Computed values

Within DFT-r2SCAN, YSc2Ga3N6 [#164] is found to have a conduction-band effective mass of 0.34 m_0.
Pb2WF8 [#2] was studied in r²SCAN+U+rVV10, where its convex hull distance ΔE_hull equals 0.0 meV per atom and its D_calc equals 7.94 g/cm^3.
Within DFT-r2SCAN, the (101) surface of TaP [I41md] (ending in half a plane of P over P and Ta) is found to have a work function Φ of 5.37 eV.
YGaIrO6 [#163] was studied in r²SCAN and HSE06, where its ε∞ equals 6.04, its lattice contribution to the static dielectric constant equals 15.2, its optical refractive index equals 2.46, its birefringence equals 0.288, its electronic zero-frequency reflectivity R(0) equals 0.178 and its high-frequency polarizability α∞ equals 16.3 Å³ per formula unit.
The Se_{As} defect in Ti2RhIrAs2 [#6] (Wyckoff site 1a, (x, y, z) = (0.37, 0, 0.12), atomic chemical potentials minimizing the defect formation energy) was studied in r²SCAN with HSE06 band edges (remark: further charges may be stable), where its energy of defect formation with the Fermi level at the gap centre equals 1.17 eV.
Within DFT-r2SCAN, BaZn2Si2O7 [#63] is found to have an elastic shear modulus of 29.7 GPa, an elastic modulus of 80.9 GPa, a Poisson's ratio of 0.36, a D_calc of 4.31 g/cm^3, a bulk modulus of elasticity of 90.2 GPa and a universal elastic anisotropy (AU) of 1.2.
Within DFT-r2SCAN, Au5Ga2Bi2 [#2] is found to have a worst-axis ρ0λ of 26.9 ×10⁻¹⁶ Ω m².
Measurements on TlI (Cmcm) find a density of 7.1 g/cm³ (298 K) and a bulk modulus of 17.1 GPa. Within r²SCAN+rVV10, TlI [#225] is found to have an elastic shear modulus of 6.8 GPa, an elastic modulus of 18.1 GPa, a Poisson's ratio of 0.34, a D_calc of 6.55 g/cm^3, a bulk modulus of elasticity of 18.5 GPa and a universal elastic anisotropy (AU) of 11.